r2SCAN+DMFT on the frontier bands at 600 K, paramagnetic run on tetragonal MgTi2O4 [I4_1/a] finished: theoretical paramagnetic-state energy gap from dynamical mean-field theory applied to the frontier bands = 2 eV, long-lived μ_loc (DMFT, frontier bands) = 1 μ_B